Task: estimate the r2SCAN+rVV10 result for GeNi9Pt2 (I4/mmm) (ordered I4/mmm structure with 67% unlike-atom pairs) (remark: doubtful: it includes the strain energy of another functional's geometry).
Answer: E − E(P4/mmm ordering) -2.604 meV/atom